DFT results

Task: estimate the r²SCAN result for crystalline AgHf/a-Al2O3, with 2 interfacial O atoms per nm² (remark: a learned potential made the glass).
Answer: work function of the parted electrode 3.985 eV and unrelaxed work of separation 2.489 J/m²

Q: What does r²SCAN give for crystalline IrZn on amorphous ZrO2 with 7 O/nm² between them (remark: a learned potential made the glass)?
A: The work function of the parted electrode is 5.181 eV and the unrelaxed work of separation is 2.804 J/m².